Computed values

Compound & Symmetry & Method & Result \\
\hline
MgGaAlO$_{4}$ & P4$_{1}$22 & r2SCAN & mass density 4.55 g/cm³; decomposition energy ΔE$_{d}$ (compound minus competing phases) -16 meV/atom; cohesion energy 5.63 eV atom⁻¹ \\
LiLaSnP$_{2}$ & R-3m & r2SCAN & mass density 4.57 g/cm³; decomposition energy ΔE$_{d}$ (compound minus competing phases) 31 meV/atom; cohesion energy 4.05 eV atom⁻¹ \\
Cs$_{2}$AgP$_{3}$O$_{9}$ & R3 & r2SCAN+rVV10 & mass density 3.21 g/cm³; cohesion energy 4.91 eV atom⁻¹ \\
La2Fe & P42/mnm & PBE & mass density 6.26 g/cm³; decomposition energy ΔE$_{d}$ (compound minus competing phases) 142 meV/atom; cohesion energy 4.32 eV atom⁻¹; electronic DOS g(E$_{F}$) 0.63 per eV per atom \\
BaMn$_{2}$(PO$_{4}$)$_{2}$ & R-3 & r2SCAN+U & mass density 4.41 g/cm³ \\
Bi$_{4}$Ge$_{3}$Te$_{9}$ & R-3m & r2SCAN+rVV10 & mass density 7.24 g/cm³; cohesion energy 2.98 eV atom⁻¹ \\
Nb$_{6}$IrSi & C2 & r2SCAN & mass density 9.27 g/cm³; decomposition energy ΔE$_{d}$ (compound minus competing phases) 161 meV/atom; cohesion energy 6.63 eV atom⁻¹; electronic DOS g(E$_{F}$) 0.72 per eV per atom \\
BaB$_{2}$S$_{4}$ & P4/nbm & r2SCAN+rVV10 & mass density 3.23 g/cm³; decomposition energy ΔE$_{d}$ (compound minus competing phases) 32 meV/atom; cohesion energy 5.01 eV atom⁻¹ \\
ReCoO4Br & P63mc & r2SCAN & mass density 4.35 g/cm³; decomposition energy ΔE$_{d}$ (compound minus competing phases) 40 meV/atom; cohesion energy 4.98 eV atom⁻¹ \\
Tl$_{2}$NiCrCl$_{6}$ & P4/mmm & r2SCAN+U & mass density 5.15 g/cm³; decomposition energy ΔE$_{d}$ (compound minus competing phases) 62 meV/atom; electronic DOS g(E$_{F}$) 0.10 per eV per atom \\
NiCoF$_{6}$ & P2$_{1}$/c & r2SCAN+U & mass density 4.27 g/cm³; decomposition energy ΔE$_{d}$ (compound minus competing phases) 17 meV/atom \\
Hg$_{3}$ZnSCl$_{6}$ & R3 & r2SCAN & mass density 4.73 g/cm³; decomposition energy ΔE$_{d}$ (compound minus competing phases) 73 meV/atom; cohesion energy 2.04 eV atom⁻¹ \\